[r2SCAN, quasi-harmonic to first order, at constant pressure, with the electrons' part, if any] FeCoB2 (space group Pmmn): constant-pressure heat capacity C_p at room temperature computed with the r2SCAN functional = 74.0 J/(mol K)
[DFT-r2SCAN] ZnCu2Zr (space group P6_3/mmc): convex hull distance ΔE_hull = 12 meV/atom, energy of cohesion = 3.97 eV/atom, electronic DOS g(E_F) = 0.52 per eV per atom, bare Sommerfeld coefficient = 4.88 mJ/(mol K²), density = 7.82 g/cm3